Simulation summary

formula	symmetry	system	theory	result
BaCuCrSe₃ (barium copper chromium selenide)	P2₁/m	300 K	DFT-r2SCAN	median heat-carrier speed in the least thermally conductive direction 1.5 km/s; median relaxation time τ of the heat carriers in the most thermally resistive direction 21 ps
PtBi2	Pnnm	-	r²SCAN+rVV10	real part ε1 of the complex permittivity for 633 nm light 0.21; imaginary part of the dielectric function at 633 nm 30
Be₂Cm₂GeO₇	P4̄2₁m	-	DFT-r2SCAN	mean atomic volume 11.6 A^3/atom
InS	R-3m	-	r²SCAN+SOC	intrinsic thermopower at 600 K -406 μV/K; intrinsic thermopower at 900 K -276 μV/K